First-principles data

When BaAlSi [No. 187] is calculated with r²SCAN, the imaginary dielectric function ε$_2$ (interband only) at 0.5 eV is 0.08, the imaginary dielectric function ε$_2$ (interband only) at 0.75 eV is 2.2, the imaginary dielectric function ε$_2$ (interband only) at 1 eV is 15, the imaginary dielectric function ε$_2$ (interband only) at 1.25 eV is 9.9, the imaginary dielectric function ε$_2$ (interband only) at 1.5 eV is 5.0 and the imaginary dielectric function ε$_2$ (interband only) at 2 eV is 10.
We ran r²SCAN on K$_2$AgPdF$_6$ [No. 225] and found that its imaginary dielectric function ε$_2$ (interband only) at 3 eV is 1.2 and its imaginary dielectric function ε$_2$ (interband only) at 5 eV is 0.39.
We ran r²SCAN on Ta$_4$Rh$_5$Ir [No. 2] and found that its imaginary dielectric function ε$_2$ (interband only) at 3 eV is 23 and its imaginary dielectric function ε$_2$ (interband only) at 5 eV is 15.
When SrAu4As2 [P42/mnm] is calculated with r²SCAN, the imaginary dielectric function ε$_2$ (interband only) at 0.5 eV is 30, the imaginary dielectric function ε$_2$ (interband only) at 0.75 eV is 21, the imaginary dielectric function ε$_2$ (interband only) at 1 eV is 20, the imaginary dielectric function ε$_2$ (interband only) at 1.25 eV is 27, the imaginary dielectric function ε$_2$ (interband only) at 1.5 eV is 23 and the imaginary dielectric function ε$_2$ (interband only) at 2 eV is 17.
When Mg3IrBi intermetallic [Pmma, no. 51] is calculated with r²SCAN, the imaginary dielectric function ε$_2$ (interband only) at 3 eV is 15 and the imaginary dielectric function ε$_2$ (interband only) at 5 eV is 6.6.
We ran r²SCAN on ZrTi$_5$C$_6$ [No. 12] and found that its imaginary dielectric function ε$_2$ (interband only) at 3 eV is 16 and its imaginary dielectric function ε$_2$ (interband only) at 5 eV is 11.
We ran r²SCAN on AcMg$_2$Ag [No. 63] and found that its imaginary dielectric function ε$_2$ (interband only) at 0.5 eV is 65, its imaginary dielectric function ε$_2$ (interband only) at 0.75 eV is 49, its imaginary dielectric function ε$_2$ (interband only) at 1 eV is 34, its imaginary dielectric function ε$_2$ (interband only) at 1.25 eV is 33, its imaginary dielectric function ε$_2$ (interband only) at 1.5 eV is 31 and its imaginary dielectric function ε$_2$ (interband only) at 2 eV is 22.
When V$_2$WCr [No. 71] is calculated with r²SCAN, the imaginary dielectric function ε$_2$ (interband only) at 0.5 eV is 73, the imaginary dielectric function ε$_2$ (interband only) at 0.75 eV is 40, the imaginary dielectric function ε$_2$ (interband only) at 1 eV is 32, the imaginary dielectric function ε$_2$ (interband only) at 1.25 eV is 30, the imaginary dielectric function ε$_2$ (interband only) at 1.5 eV is 29 and the imaginary dielectric function ε$_2$ (interband only) at 2 eV is 26.
We ran r²SCAN on Zr$_3$NbZn$_2$ [No. 65] and found that its imaginary dielectric function ε$_2$ (interband only) at 3 eV is 16 and its imaginary dielectric function ε$_2$ (interband only) at 5 eV is 8.9.
We ran r²SCAN on Pd$_8$Si$_2$Sb [No. 12] and found that its imaginary dielectric function ε$_2$ (interband only) at 3 eV is 11 and its imaginary dielectric function ε$_2$ (interband only) at 5 eV is 6.0.
We ran r²SCAN on NbVWMo [No. 216] and found that its imaginary dielectric function ε$_2$ (interband only) at 0.5 eV is 53, its imaginary dielectric function ε$_2$ (interband only) at 0.75 eV is 37, its imaginary dielectric function ε$_2$ (interband only) at 1 eV is 25, its imaginary dielectric function ε$_2$ (interband only) at 1.25 eV is 27, its imaginary dielectric function ε$_2$ (interband only) at 1.5 eV is 29 and its imaginary dielectric function ε$_2$ (interband only) at 2 eV is 26.
We ran r2SCAN+rVV10 on Ni$_2$SbTe$_2$ [No. 194] and found that its imaginary dielectric function ε$_2$ (interband only) at 3 eV is 12 and its imaginary dielectric function ε$_2$ (interband only) at 5 eV is 8.9.
When Pd$_2$Au$_6$Al [No. 12] is calculated with r²SCAN, the imaginary dielectric function ε$_2$ (interband only) at 3 eV is 8.1 and the imaginary dielectric function ε$_2$ (interband only) at 5 eV is 5.3.
We ran r²SCAN on CaMg$_{14}$Zr [No. 187] and found that its imaginary dielectric function ε$_2$ (interband only) at 3 eV is 5.8 and its imaginary dielectric function ε$_2$ (interband only) at 5 eV is 1.9.
We ran r²SCAN on La$_2$Cu$_4$AgGa$_3$ [No. 115] and found that its imaginary dielectric function ε$_2$ (interband only) at 3 eV is 8.0 and its imaginary dielectric function ε$_2$ (interband only) at 5 eV is 7.0.
When ScZr3Mo8 [R3m] is calculated with r²SCAN, the imaginary dielectric function ε$_2$ (interband only) at 0.5 eV is 57, the imaginary dielectric function ε$_2$ (interband only) at 0.75 eV is 39, the imaginary dielectric function ε$_2$ (interband only) at 1 eV is 47, the imaginary dielectric function ε$_2$ (interband only) at 1.25 eV is 47, the imaginary dielectric function ε$_2$ (interband only) at 1.5 eV is 48 and the imaginary dielectric function ε$_2$ (interband only) at 2 eV is 39.